Computed values

[DFT-PBEsol] Ca3InN3 (Cmcm): volume of the unit cell = 467.4 Å³, number of atoms in the cell = 28
[DFT-HSE06] Au3Sn4 (C2/m): volume of the unit cell = 336.0 Å³, number of atoms in the cell = 14
[r2SCAN+rVV10] TaRuAl (Imma): volume of the unit cell = 181.1 Å³, number of atoms in the cell = 12, volume per atom = 15.09 Å³
[DFT-r2SCAN] Cs3NaAuI2Cl (Pm): volume of the unit cell = 390.4 Å³, number of atoms in the cell = 8, volume per atom = 48.80 Å³
[vdW-DF3-opt2] Ti4C2PSe (P-6m2): volume of the unit cell = 102.8 Å³, number of formula units Z = 1
[DFT-r2SCAN] TiPd3Si3 (Pm): volume of the unit cell = 617.4 Å³, number of atoms in the cell = 42
[DFT-PBEsol] Ge5Si3C2 (R3m): volume of the unit cell (hexagonal axes) = 518.1 Å³, number of formula units Z = 3, volume per atom = 17.27 Å³
[DFT (LDA)] Bi2S3 (R-3m): volume of the unit cell (hexagonal axes) = 370.0 Å³, number of atoms in the cell = 15, volume per atom = 24.67 Å³
[r2SCAN+U+rVV10] K3NaFeCl6 (C2/m): volume of the unit cell (44 atoms) = 1758 Å³
[MS0] Ir2PdZn3 (Cmmm): volume of the unit cell (Z = 2) = 160.2 Å³
[DFT-r2SCAN] KTi4S8 (R-3m): volume of the unit cell (hexagonal axes) = 968.4 Å³, number of formula units Z = 3, volume per atom = 24.83 Å³
[r2SCAN+rVV10] RbNaMnS3 (P-1): volume of the unit cell = 280.7 Å³, number of atoms in the cell = 12
[DFT-PBE] Cs2RbYF6 (Fm-3m): volume of the unit cell (40 atoms) = 940.6 Å³
[DFT-r2SCAN] Ca11Pb(O2)6F12 (P1): volume of the unit cell (Z = 1) = 481.3 Å³, volume per atom = 13.37 Å³
[DFT-r2SCAN] Zr5O2N (C2/c): volume of the unit cell (Z = 4) = 481.0 Å³
[DFT-r2SCAN] CaIn2O2 (Cm): volume of the unit cell = 530.7 Å³, number of formula units Z = 6, volume per atom = 17.69 Å³
[revPBE+D3] CaZnO2 (P3m1): volume of the unit cell (4 atoms) = 59.46 Å³
[r2SCAN+D4] Ta3Nb2O11BrF (P1): volume of the unit cell = 571.0 Å³, number of atoms in the cell = 36
[r2SCAN+rVV10] Hf3Zr3Rh4Cu2 (I4/mmm): volume of the unit cell (24 atoms) = 410.4 Å³
[DFT-PBEsol] CsLaTe2 (R3m): volume of the unit cell (hexagonal axes, 12 atoms) = 502.4 Å³
[vdW-DF-cx] LiBaB9O15 (R-3c): volume of the unit cell (hexagonal axes, 156 atoms) = 1805 Å³
[DFT-PBE] NiCu2Al3 (Fmm2): volume of the unit cell = 355.8 Å³, number of atoms in the cell = 24
[DFT (LDA)] GeSSe (P3m1): volume of the unit cell (3 atoms) = 60.15 Å³
[GFN1-xTB (tight binding)] NbSi4C5 (P3m1): volume of the unit cell (10 atoms) = 118.0 Å³